DFT results

DFT (r2SCAN) gives La4IrPt2 [C2/m] a formation energy of -0.96 eV/atom.